Computed values

When CaGaO2Cl (C2/m) is calculated with r²SCAN+rVV10, the vertical energy gap from the conduction band edge to the next band up is 2.13 eV, the minimum VB1–VB2 splitting over states near the VBM is 0.00 eV, the minimum eigenvalue of the hole effective-mass tensor is 2.52 m_0, the splitting between the spin-up and spin-down valence band maxima is 0.00 eV and the vertical energy spacing from the valence band edge to the next band below is 0.09 eV.

When BaCa2Cd6P6 (P-31m) is calculated with DFT-r2SCAN, the vertical energy gap from the conduction band edge to the next band up is 0.22 eV, the minimum VB1–VB2 splitting over states near the VBM is 0.00 eV, the minimum eigenvalue of the hole effective-mass tensor is 0.35 m_0, the maximum eigenvalue of the hole effective-mass tensor is 0.72 m_0, the splitting between the spin-up and spin-down valence band maxima is 0.00 eV and the vertical energy spacing from the valence band edge to the next band below is 0.00 eV.

When ZnIn2NF5 (Pmn2_1) is calculated with r²SCAN+rVV10, the vertical energy gap from the conduction band edge to the next band up is 2.40 eV, the minimum VB1–VB2 splitting over states near the VBM is 0.00 eV, the minimum eigenvalue of the hole effective-mass tensor is 1.91 m_0, the splitting between the spin-up and spin-down valence band maxima is 0.00 eV and the vertical energy spacing from the valence band edge to the next band below is 0.00 eV.

We ran r²SCAN+rVV10 on Na2SrTeI2 (Pmmn) and found that its vertical energy gap from the conduction band edge to the next band up is 0.03 eV, its minimum VB1–VB2 splitting over states near the VBM is 0.16 eV, its minimum eigenvalue of the hole effective-mass tensor is 0.39 m_0, its splitting between the spin-up and spin-down valence band maxima is 0.00 eV and its vertical energy spacing from the valence band edge to the next band below is 0.20 eV.